Task: estimate the r2SCAN result for Sc7BCl12 (space group R3).
Answer: distance to the next valence band of its spin 0.06 eV

Q: What does r2SCAN give for Pb$_{2}$CuUS$_{5}$ (space group No. 36)?
A: The distance to the next valence band of its spin is 0.13 eV.